Computed values

Q: What does SevenNet-l3i5 (machine-learned potential) give for CaMgYZn [F-43m]?
A: The unit cell volume (Z = 4) is 415.4 Å³.

Task: estimate the r2SCAN+D3(BJ) result for CH₄N₂Se [Pmc2₁, #26].
Answer: unit-cell volume (32 atoms) 372.7 Å³

Q: What does r²SCAN give for barium silicofluoride (BaSiF₆) [R3̄m, #166]?
A: The cell volume (hexagonal axes) is 313.3 Å³, the number of formula units Z is 3 and the volume per atom is 13.05 Å³.

Task: estimate the SG4 result for BiAs3Te3 [Cm].
Answer: cell volume V 371.7 Å³, number of formula units Z 2 and volume per atom 26.55 Å³